Simulation summary

SrMn2P2O8 [#147] / PBE+U / unit-cell volume: 201.2 Å³ / number of atoms in the cell: 13
AgGa3As2Te2 [#115] / BLYP / unit cell volume (8 atoms): 235.6 Å³
aluminum indium nitride (Al4InN5) [#166] / PET-OMat-S (machine-learned potential) / unit-cell volume (hexagonal axes): 278.9 Å³ / number of formula units Z: 3 / volume per atom: 9.298 Å³
Li2CdAl4Te8 [C2] / r²SCAN+rVV10 / volume of the conventional unit cell (30 atoms): 929.4 Å³
intermetallic Mg3Pt2Cu [#65] / mBEEF / unit cell volume (12 atoms): 181.5 Å³
intermetallic Zn2CuAg [#74] / r²SCAN+SOC / cell volume (16 atoms): 226.2 Å³
intermetallic Pd2ZnAl4 [#123] / r²SCAN / unit-cell volume (Z = 1): 108.6 Å³ / volume per atom: 15.52 Å³
Li3La5Ti6Nb2O26 [#3] / r²SCAN / unit cell volume: 521.2 Å³ / number of formula units Z: 1 / volume per atom: 12.41 Å³
intermetallic TiMoNi6 [#25] / r²SCAN / cell volume V (Z = 1): 91.92 Å³ / volume per atom: 11.49 Å³
Al3NP2 [#44] / GGA-PBEsol / volume of the unit cell (12 atoms): 197.4 Å³ / volume per atom: 16.45 Å³
intermetallic CoRh4PtNi2 [#8] / PET-OMat-S (machine-learned potential) / volume of the unit cell (16 atoms): 211.8 Å³ / volume per atom: 13.24 Å³
La2Au2S5O [P1] / r²SCAN / cell volume (10 atoms): 228.2 Å³
rubidium bismuth hafnium oxide (RbBiHf2O6) [#8] / HSEsol / unit-cell volume: 281.4 Å³ / number of formula units Z: 2
PbBiSbSe4 [R3m] / rev-vdW-DF2 / unit cell volume (hexagonal axes): 598.9 Å³ / number of formula units Z: 3
vacancy-ordered double perovskite rubidium hexabromotellurate [#225] / r²SCAN+rVV10 / volume of the unit cell: 1225 Å³ / number of atoms in the cell: 36 / volume per atom: 34.04 Å³
potassium tin hafnium selenide (K2SnHfSe4) [#10] / PET-MAD-S 1.6 (machine-learned potential) / unit-cell volume: 224.6 Å³ / number of formula units Z: 1